When tetragonal Mn4LuSi2 in P42/mnm (double counting: fixed, bands: r2scan, kelvin: 600) is calculated with r2SCAN+DMFT at 600 K with a fixed double counting, paramagnetic, the largest instantaneous local moment along one axis by DMFT is 2.61 μB.

We ran PBEsol+DMFT at 600 K, paramagnetic on orthorhombic VMnO3 in Cmcm and found that its largest instantaneous local moment along one axis by DMFT is 4.84 μB, its paramagnet's largest lasting local moment along one axis by DMFT is 4.82 μB and its gap of the paramagnet by DMFT is 1.8 eV.